DFT results

Task: estimate the r²SCAN+rVV10 result for orthorhombic ammonium azide in Pmna, #53.
Answer: b-axis hole effective mass 2.7 mₑ, mh* along a 6.1 mₑ and hole eff. mass (c direction) 10 mₑ

Task: estimate the r²SCAN+rVV10 result for triclinic C6H12CaO14P2 in P-1, #2.
Answer: mh* (8° from b) 17 mₑ and hole effective mass mh* at 10° from the (100) normal 27 mₑ

Task: estimate the r2SCAN result for monoclinic HRe3S4 in C2/m, #12.
Answer: m*h (8° off [10−1]) 2.5 mₑ, b-axis hole effective mass 2.8 mₑ and m*h (19° off [101]) 4.0 mₑ

Q: What does r²SCAN+U give for trigonal Mo2NiO8Tl in P-3m1, #164?
A: The basal-plane hole effective mass is 4.3 mₑ and the hole eff. mass (c direction) is 1.7 mₑ.

Task: estimate the r²SCAN+rVV10 result for monoclinic AuNa5Se12 in P21, #4.
Answer: b-axis hole effective mass 1.6 mₑ, m*h (19° off [101]) 1.7 mₑ and m*h (10° off [10−1]) 4.2 mₑ

Task: estimate the r2SCAN result for Na2AuH5 in I4mm.
Answer: basal-plane hole effective mass 1.2 mₑ and hole eff. mass (c direction) 0.37 mₑ

Task: estimate the r2SCAN result for monoclinic PdPtSn2Ti2 in Pm, #6.
Answer: b-axis hole effective mass 1.3 mₑ, mh* along a 1.3 mₑ and hole effective mass perpendicular to the ab plane 1.6 mₑ

Q: What does r²SCAN+U give for orthorhombic Cr2HoO8Y in F222, #22?
A: The mh* along a is 2.9 mₑ, the b-axis hole effective mass is 9.9 mₑ and the hole eff. mass (c direction) is 10 mₑ.

Q: What does r²SCAN+rVV10 give for C12H13ClN2O3 in P21?
A: The mh at 6° to the (001) plane normal is 5.7 mₑ and the hole effective mass at 6 degrees from the crystallographic a direction is 20 mₑ.

Q: What does r2SCAN give for NdAlH6 in R-3m?
A: The basal-plane hole effective mass is 0.80 mₑ and the hole eff. mass (c direction) is 0.93 mₑ.

Q: What does r2SCAN give for monoclinic F8HgNa2Pb in P2/m, #10?
A: The mh* along [101] is 2.0 mₑ and the b-axis hole effective mass is 4.1 mₑ.

Q: What does r²SCAN+rVV10 give for orthorhombic AsBaBiCdSr in Cmc21, #36?
A: The mh* along a is 0.15 mₑ, the b-axis hole effective mass is 1.0 mₑ and the hole eff. mass (c direction) is 1.4 mₑ.